Simulation summary

[GGA-PBEsol] Mg3Y2Lu (P4/mmm, #123): conventional cell volume (6 atoms) = 156.0 Å³
[RPBE] Ga2AlP2Sb (P3m1, #156): unit-cell volume (Z = 1) = 146.9 Å³
[r²SCAN] AgCuSe (P2_12_12_1, #19): cell volume (Z = 4) = 213.8 Å³
[r²SCAN+rVV10] V2In (I4/mmm, #139): unit cell volume (Z = 2) = 96.36 Å³
[GGA-PBEsol] Ti4RuAu (P4/mmm, #123): volume of the unit cell (6 atoms) = 94.22 Å³
[PET-MAD-S 1.6+D3(BJ) (machine-learned potential)] CuCl (I4_1/amd, #141): unit cell volume = 316.9 Å³, number of formula units Z = 8
[GGA-PBE] GaAl2BN4 (P3m1, #156): volume of the conventional unit cell = 78.32 Å³, number of atoms in the cell = 8
[HSE03] LaPtAs (I4_1md, #109): unit cell volume (Z = 4) = 271.2 Å³
[LDA] Ca2SeS (P4/mmm): unit cell volume = 91.70 Å³, number of formula units Z = 1, volume per atom = 22.93 Å³
[PET-OMat-S (machine-learned potential)] TiCo2Pt (P4/mmm): conventional cell volume (Z = 1) = 51.13 Å³, volume per atom = 12.78 Å³
[r²SCAN+rVV10] SbB2H6Br3 (Cm): unit cell volume (Z = 2) = 437.8 Å³, volume per atom = 18.24 Å³
[r²SCAN+rVV10] TiHCl (R-3m, #166): unit cell volume (hexagonal axes, 18 atoms) = 234.0 Å³, volume per atom = 13.00 Å³
[PET-OMat-S (machine-learned potential)] Hf3TiN4 (R-3m, #166): unit cell volume (hexagonal axes) = 268.4 Å³, number of formula units Z = 3
[r²SCAN] K2Hf(BO3)2 (P-3m1, #164): conventional cell volume (11 atoms) = 152.6 Å³, volume per atom = 13.87 Å³
[GGA-PBEsol] InGaAl2As3Sb (P21): volume of the conventional unit cell = 407.4 Å³, number of atoms in the cell = 16, volume per atom = 25.46 Å³
[PET-OMat-S (machine-learned potential)] ZrPdSi2 (R-3m, #166): unit cell volume (hexagonal axes) = 198.5 Å³, number of formula units Z = 3